## β-Ga2O3 (100)–AuGa2 interface
r2SCAN meta-GGA results
interface energy: 1.28 J/m²

## MgIn4SnS8 in R3m, 300 K
r2SCAN meta-GGA results
frequency below which heat is carried (50%): 30 cm-1
frequency below which heat is carried (90%): 80 cm-1

## LaScAu in P4/nmm
r2SCAN meta-GGA results
field gradient's asymmetry (La): 0.00
field gradient Vzz (Sc): 1.50 ×10²¹ V/m²
field gradient's asymmetry (Sc): 0.00

## CoPdNi2N in P4/mmm
MS0 results
remark: not the ground state; doubtful: it includes the strain energy of another functional's geometry
formation energy: 0.01 eV/atom

## Ag9Cu in C2/m, pressure: 8 GPa
DFT (PBEsol) results
density of states within about 0.2 eV of the Fermi level: 0.242 states/eV per atom

## Na2LiNbO4(0 1 1) surface in P2/c
r2SCAN meta-GGA results
surface energy: 0.65 J/m2

## NaV4O8 in Cm
r2SCAN+DMFT at 600 K results
magnetic ions' share of the states at the poorer edge of the gap by DMFT, taken as 0 if there is no gap or a wide band sets it: 57 %

## PdCuAl2 in Fm-3m
r2SCAN meta-GGA results
states at the Fermi level: 0.20 per eV per atom

## Sc6NiBi2 in P-62m
r2SCAN meta-GGA results
wavelength (dip in reflectance): 550 nm
reflectance (dip in reflectance): 40 %

## La4Ir3 in I-43d
r2SCAN meta-GGA results
states at Fermi level with spin-orbit coupling: 0.61 per eV per atom
cohesive energy with spin-orbit coupling: 5.66 eV/atom

## Rb2MnBr3Cl in Ama2
r2SCAN+U+rVV10 results
formation energy: -1.75 eV/atom

## YPd3Ga4 in P4/mmm
r2SCAN meta-GGA results
wavelength (dip in reflectance): 400 nm
reflectance (dip in reflectance): 46 %

## InGa5Se5S in Cm, neutral Se self-interstitial, 36-atom simulation cell, with respect to the elemental phases
PET-OMAD-S+D3(BJ) (machine-learned potential) results
formation energy: 2.10 eV

## ZnO/Mg0.375Zn0.625O on Mg0.375Zn0.625O(10−10)
HSE06 with spin–orbit coupling results
electron barrier from the first layer into the second: 0.483 eV
theoretical first layer's gap: 2.47 eV
theoretical second layer's gap: 3.31 eV

## MgIn in C2/m
r2SCAN meta-GGA results
plasma frequency: 8.57 eV
rms Fermi velocity: 13.1 ×10⁵ m/s
resistivity times mean free path: 9.13 ×10⁻¹⁶ Ω m²
lowest plasma frequency: 7.36 eV
highest plasma frequency: 9.29 eV
resistivity times mean free path along best axis: 8.02 ×10⁻¹⁶ Ω m²

## CsAmI3 in Cmcm
r2SCAN+rVV10 shifted to the HSE06 gap results
refractive index at 589 nm (along a): 2.44
refractive index at 589 nm (along b): 2.04
refractive index at 589 nm (along c): 2.10

## YPd2P2 in P4/mmm
PET-OMat-S (machine-learned potential) results
lowest optical phonon at the zone centre (negative if imaginary): 58.65 cm⁻¹

## Cu2NpI6 in C2/m
r2SCAN+rVV10 results
layer net moment: 3.16 μB per formula unit
layer thickness between outermost nuclei: 4.09 Å
layer spacing in the crystal: 6.76 Å
shortest contact between layers: 4.16 Å

## K2Ag2ZrS4 in C222
DFT (PBEsol) results
mean electronic relative permittivity: 4.936
long-wavelength refractive index (mean over directions): 2.222

## In8AlGaP6Bi4 in C2
r2SCAN meta-GGA results
density: 5.803 g/cm³
mean distance to the nearest neighbour: 2.629 Å
lattice constant a: 6.132 Å
lattice constant b: 31.01 Å
lattice constant c: 6.132 Å
β of the conventional cell: 90.54 °

## Li4MnV3O8 in C2/m
r2SCAN+U results
nearest neighbours (Mn–O): 1.95 Å
nearest neighbours (V–O): 1.99 Å
nearest neighbours (Li–O): 2.08 Å

## La3RuAl3Si2 in P-62m
r2SCAN meta-GGA results
formation energy: -0.68 eV/atom

## SrPt(BO3)2 in R-3
r2SCAN meta-GGA results
formation energy: -2.22 eV/atom

## SrLaO2I in Cmcm
HSE06 hybrid DFT results
theoretical least direct gap: 4.59 eV
theoretical band gap with spin-orbit coupling: 4.40 eV
theoretical least direct gap with spin-orbit coupling: 4.43 eV